DFT results

At the HSEsol level, GaVO4 (Cmcm) shows a net moment per formula unit of 0.00 μB.

At the AM05 level, VFeF6 (R-3) shows a net moment per formula unit of 3.00 μB.

At the DFT-PBEsol level, Cu4Fe2SiGeS8 (Pm) (remark: another spin order may be lower) shows a net moment per formula unit of 7.97 μB.

At the r²SCAN+rVV10 level, CsNaSe (P4/nmm) shows a net moment per formula unit of 0.00 μB.

According to DFT-PBEsol, InCo (Pm-3m) has a net moment per formula unit of 0.31 μB.

At the r²SCAN+rVV10 level, Ba16Hf8S35 (C2) shows a net moment per formula unit of 0.00 μB.

At the rSCAN level, B2 NiMn (Pm-3m) shows a net moment per formula unit of 4.69 μB.

According to r²SCAN+rVV10, Sc4Ru2CdZn (P4/mmm) has a net moment per formula unit of 0.00 μB.

According to DFT-r2SCAN, LiTl2FeF6 (Fm-3m) has a net moment per formula unit of 0.00 μB.

According to r²SCAN+U, Rb4U3PuO12 (C2/m) has a net moment per formula unit of 0.00 μB.

According to DFT-r2SCAN, NdLuSc2O6 (P21/m) (remark: 4f moments left out) has a net moment per formula unit of 0.00 μB.

According to DFT-PBEsol, orthorhombic CaGeO3 perovskite has a net moment per formula unit of 0.00 μB.

At the WC level, cubic SrRuO3 shows a net moment per formula unit of 1.42 μB.

According to DFT-r2SCAN, YbSb2O4Br (P4/mmm) (remark: the magnetic order is undecided) has a net moment per formula unit of 0.00 μB.

According to DFT-PBE, BaCaSi (P4/nmm) has a net moment per formula unit of 0.00 μB.

At the DFT-r2SCAN level, HfZrRh (Fmmm) shows a net moment per formula unit of 0.00 μB.

At the DFT-r2SCAN level, LuMoGe (Pnma) shows a net moment per formula unit of 0.00 μB.

At the r²SCAN+rVV10 level, Cd3AsI3 (Pm) shows a net moment per formula unit of 0.00 μB.

At the DFT-r2SCAN level, CoNi2Pt2 (R-3m) shows a net moment per formula unit of 3.9 μB.

At the DFT-r2SCAN level, AgVF6 (C2/m) shows a net moment per formula unit of 0.00 μB.

At the DFT-PBEsol level, Fe2PtPd2Ni2 (C2/m) shows a net moment per formula unit of 8.26 μB.

According to r²SCAN+rVV10, Hf2CS MAX phase (P63/mmc) has a net moment per formula unit of 0.00 μB.

According to r²SCAN+D4, BiSbSe3 (Pmn21) has a net moment per formula unit of 0.00 μB.

At the DFT-r2SCAN level, Tl3VO4 (Imm2) shows a net moment per formula unit of 0.00 μB.